Crystal  Symmetry  Case  Method  Remark  Result
NbAs(001) grown on YPd3(110)  -  -  r2SCAN+rVV10  -  shortest nearest-neighbour distance across the interface 2.44 Å
Sc3CSe  P2_1/m  -  r2SCAN  -  V/N 18.3 Å³/atom
Sr2PtAl7  P-4m2  -  r2SCAN  -  avg. Bader vol. (Sr) 19.1 Å³; avg. Bader vol. (Pt) 33.7 Å³; avg. Bader vol. (Al) 20.0 Å³
Na2PdO2  Cmc2_1  -  r2SCAN  -  electron DOS mass m_de 7.8 m₀; effective density of states in the conduction band at 300 K 5.5e+20 cm^-3; energy separation to the next conduction band 0.00 eV; hole mass 3.5 m₀; DOS effective mass m*_DOS (holes) 6.9 m₀; N_V (300 K) 4.5e+20 cm^-3
AlB2-type NbB2  P6/mmm  -  r2SCAN  -  plasma frequency along the a axis 8.5 eV; c-axis plasma frequency 8.9 eV
CsH(111) grown on NdNbO4(22-1)  -  -  r2SCAN+rVV10  -  work of interfacial separation 0.22 J m-2; shortest nearest-neighbour distance across the interface 2.93 Å; interfacial dipole -0.84 eV
ZnHfN2  P3m1  -  r2SCANh  -  V/N 12.0 Å³/atom
ScRuAl3  Pm-3m  -  r2SCAN  -  formation energy from the elements -0.69 eV atom⁻¹
BaSrGe  Pnma  -  r2SCAN shifted to the HSE06 gap  -  computed absorption threshold measured from the band-gap energy 0.03 eV; direct-transition absorption onset at α = 10 × 10⁴ cm⁻¹ 1.37 eV; coefficient of direct absorption for 589 nm light 45 per μm; limiting efficiency of a 0.5-micrometre-thick solar cell based on the direct absorption spectrum 6.6 %
KTaxSb1−xO3 (x = 0.5)/KTaxNb1−xO3 (x = 0.5) interface on SrTiO3(001)  -  -  a dielectric-dependent hybrid with spin–orbit coupling  this method failed a lab check: barrier for electrons  conduction band discontinuity ΔE_c (positive if higher in KTa0.5Nb0.5O3) -1.624 eV
MgTi5  P-6m2  -  PET-MAD-S 1.6 (machine-learned potential)  -  V/N 18.1 Å³/atom
Cd2ZnSe3  Imm2  (010) surface, 6.3 Å film  r2SCAN+D3(BJ)-ATM  -  conduction band minimum below the vacuum level 3.77 eV